compound, space group, system, method, remark, density of states within about 0.4 eV of the Fermi level [states/eV per atom]
RuRhAl2, Fm-3m, -, LDA, doubtful, 0.415
ZnRh3La2P4, "P-4m2, No. 115", "substitutional lithium on the zinc site, 1 out of 4", GGA-PBEsol, -, 0.388
Pd5MgSrP2, "P4/mmm, No. 123", "substitutional arsenic on the phosphorus site, 1 out of 8", r²SCAN, -, 0.323
Pd4La3, "P21/m, No. 11", "neutral vacant lanthanum site (7-fold site), 28-atom host supercell", r²SCAN, -, 0.571